{"formula": "WMo7(P2O7)8", "sg": "P-1", "xc": "r²SCAN+U", "unit cell volume [Å³]": 1043, "number of atoms in the cell": 80}
{"formula": "LaAu2ZnSb", "sg": "P4/nmm", "xc": "r²SCAN", "unit cell volume [Å³]": 226.7, "number of atoms in the cell": 10}
{"formula": "Pb4CdS5", "sg": "Immm", "xc": "r²SCAN", "unit cell volume (Z = 2) [Å³]": 508.0, "volume per atom [Å³]": 25.40}
{"formula": "ScNi2In", "sg": "P63/mmc", "xc": "r²SCAN", "unit cell volume (8 atoms) [Å³]": 124.5}
{"formula": "Ga2SeSTe", "sg": "Cc", "xc": "PBEsol", "unit cell volume [Å³]": 531.8, "number of atoms in the cell": 20}
{"formula": "HfTiN2", "sg": "P-6m2", "xc": "PBE", "unit cell volume [Å³]": 42.76, "number of formula units Z": 1, "volume per atom [Å³]": 10.69}
{"formula": "SrInN", "sg": "P4/nmm", "xc": "HSE12s", "unit cell volume [Å³]": 124.1, "number of formula units Z": 2}
{"formula": "Gd6TeO12", "sg": "R-3", "xc": "r²SCAN", "unit cell volume (hexagonal axes) [Å³]": 808.8, "number of atoms in the cell": 57}
{"formula": "Hf2Mn", "sg": "C2/m", "xc": "r²SCAN", "remark": "doubtful: a missing or small moment may come from starting with too little spin, or none", "unit cell volume (Z = 4) [Å³]": 215.7}
{"formula": "AlBAs2", "sg": "Pmm2", "xc": "rev-vdW-DF2", "unit cell volume (Z = 4) [Å³]": 350.0}
{"formula": "ZnBeTe2", "sg": "Pmn21", "xc": "r²SCAN+rVV10", "unit cell volume [Å³]": 201.4, "number of atoms in the cell": 8}
{"formula": "Ti2Ni", "sg": "I4/mmm", "xc": "MS-B86bl", "unit cell volume [Å³]": 87.34, "number of formula units Z": 2}
{"formula": "BaCaSn", "sg": "Pnma", "xc": "r²SCAN", "unit cell volume (Z = 4) [Å³]": 457.8}
{"formula": "SrAg2GaZn", "sg": "Imm2", "xc": "rev-vdW-DF2", "unit cell volume [Å³]": 219.3, "number of atoms in the cell": 10, "volume per atom [Å³]": 21.93}
{"formula": "Y2PBi", "sg": "P4/nmm", "xc": "LDA", "unit cell volume (8 atoms) [Å³]": 226.8, "volume per atom [Å³]": 28.35}
{"formula": "InGaS", "sg": "P3m1", "xc": "r²SCAN+rVV10", "unit cell volume (3 atoms) [Å³]": 64.50, "volume per atom [Å³]": 21.50}
{"formula": "PtPd2Au", "sg": "P4/mmm", "xc": "EAM (force field)", "unit cell volume [Å³]": 61.16, "number of formula units Z": 1, "volume per atom [Å³]": 15.29}
{"formula": "Pd3Cu", "sg": "Pmmm", "xc": "PBE", "unit cell volume [Å³]": 58.35, "number of formula units Z": 1}
{"formula": "zinc-blende ZnSe", "sg": "F-43m", "xc": "PBE+D3(BJ)", "unit cell volume [Å³]": 180.4, "number of formula units Z": 4}
{"formula": "Ni5PdIn9", "sg": "P31m", "xc": "HSE12s", "unit cell volume [Å³]": 269.1, "number of atoms in the cell": 15, "volume per atom [Å³]": 17.94}
{"formula": "copper silver selenide", "sg": "Cmcm", "xc": "r²SCAN+rVV10", "unit cell volume [Å³]": 231.8, "number of formula units Z": 4, "volume per atom [Å³]": 19.32}
{"formula": "BaSrCuNbO6", "sg": "F-43m", "xc": "r²SCAN", "unit cell volume [Å³]": 506.4, "number of formula units Z": 4}
{"formula": "Cu4Zn2SnGeSe8", "sg": "C2", "xc": "MACE-MPA-0 (machine-learned potential)", "unit cell volume [Å³]": 745.4, "number of formula units Z": 2, "volume per atom [Å³]": 23.29}
{"formula": "AlB2N2P", "sg": "I-4m2", "xc": "r²SCAN+D3(BJ)-ATM", "unit cell volume (Z = 2) [Å³]": 111.6, "volume per atom [Å³]": 9.297}